formula	symmetry	system	method	remark	result
ZrInSeS	R3m	-	DFT-PBEsol	-	lowest optical phonon at the zone centre (negative if imaginary) 22.93 cm⁻¹
tetragonal FeLaSb₂	P4/nmm, #129	-	PET-OMat-S (machine-learned potential)	not the ground state	lowest optical phonon at the zone centre (negative if imaginary) 60.73 cm⁻¹
1T-VTe₂	-	under +2.25% shear between [1-100] and [11-20]	HSE06+D3(BJ)	-	lowest optical phonon at the zone centre (negative if imaginary) 108.2 cm⁻¹
hexagonal CdRbP	P6₃/mmc, #194	-	DFT-PBEsol	-	lowest optical phonon at the zone centre (negative if imaginary) 44.51 cm⁻¹; mean lattice thermal conductivity at 300 K 2.121 W/(m K); lattice thermal conductivity across the c axis at 300 K 2.556 W/(m K); lattice thermal conductivity along the c axis at 300 K 1.251 W/(m K); mean lattice thermal conductivity at 300 K with a single isotope of each element 2.147 W/(m K)
monoclinic PtSnZrSe₆	Cm, #8	-	rVV10	-	lowest optical phonon at the zone centre (negative if imaginary) 49.81 cm⁻¹
AuSi	Pnma	on the lattice of AuAl	DFT (r2SCAN)	-	lowest optical phonon at the zone centre (negative if imaginary) 19.66 cm⁻¹
monoclinic Fe₂TlNaS₄	C2, #5	-	DFT-PBEsol	-	lowest optical phonon at the zone centre (negative if imaginary) 35.13 cm⁻¹
Sr4GeS5	I4	at 4 GPa	DFT-PBEsol	-	lowest optical phonon at the zone centre (negative if imaginary) 73.57 cm⁻¹
rhombohedral AuPt	R-3m, #166	-	DFT-PBEsol	-	lowest optical phonon at the zone centre (negative if imaginary) 69.88 cm⁻¹
monoclinic AgAu₂Cu₂	C2/c, #15	biaxial ε_∥ = +0.75%, (001) plane	DFT (r2SCAN)	-	lowest optical phonon at the zone centre (negative if imaginary) 36.34 cm⁻¹
Ti3NbZn2	P4/mmm	-	DFT-PBEsol	-	lowest optical phonon at the zone centre (negative if imaginary) 111.8 cm⁻¹; resistivity from phonons at 300 K (in the basal plane) 38.73 μΩ cm; resistivity from phonons at 300 K (along c) 99.95 μΩ cm; electron-phonon coupling constant λ 0.714; electrons' mean free path at 300 K 2.151 nm
CaRhNiPb2	I-4m2	-	DFT (r2SCAN)	-	lowest optical phonon at the zone centre (negative if imaginary) 34.54 cm⁻¹
trigonal ZnCo₂Ge₂	P-3m1, #164	-	hybrid DFT (HSE06)	-	lowest optical phonon at the zone centre (negative if imaginary) 140.7 cm⁻¹
trigonal Sn₂Pt₂Rh	P-3m1, #164	-	hybrid DFT (HSE06)	-	lowest optical phonon at the zone centre (negative if imaginary) 48.16 cm⁻¹
trigonal TiSn₂S₃Se₃	P3m1, #156	-	r2SCAN+D3(BJ)	-	lowest optical phonon at the zone centre (negative if imaginary) 20.17 cm⁻¹
orthorhombic Mo₆WTa₅	Immm, #71	-	PET-OMat-S (machine-learned potential)	-	lowest optical phonon at the zone centre (negative if imaginary) 111.6 cm⁻¹
monoclinic ScYC	P2/m, #10	+1.6% [010] uniaxial strain	DFT (r2SCAN)	-	lowest optical phonon at the zone centre (negative if imaginary) 122.0 cm⁻¹
Zr4C2AsSe	P-6m2	-	PET-MAD-S 1.6 (machine-learned potential)	-	lowest optical phonon at the zone centre (negative if imaginary) 93.36 cm⁻¹
Na2AsInTe4	P2/m	-	MACE-MPA-0 (machine-learned potential)	-	lowest optical phonon at the zone centre (negative if imaginary) 38.54 cm⁻¹
MgCdO2	R3m	-	DFT-PBEsol	-	lowest optical phonon at the zone centre (negative if imaginary) 84.51 cm⁻¹
Ca2Ga3Al	Cm	-	MACE-MPA-0 (machine-learned potential)	-	lowest optical phonon at the zone centre (negative if imaginary) 88.70 cm⁻¹
delafossite AlAgO₂	R-3m, #166	under +4.5% shear between [0001] and [11-20]	DFT (r2SCAN)	-	lowest optical phonon at the zone centre (negative if imaginary) 94.53 cm⁻¹; mean electronic relative permittivity 5.298; long-wavelength refractive index (mean over directions) 2.302
tetragonal NiCaO	P4₂/mmc, #131	-	hybrid DFT (HSE06)	-	lowest optical phonon at the zone centre (negative if imaginary) 87.49 cm⁻¹
Ru5Ni	P-6m2	+3.6% uniaxial strain along [1-100], other dimensions held	DFT (r2SCAN)	-	lowest optical phonon at the zone centre (negative if imaginary) 77.88 cm⁻¹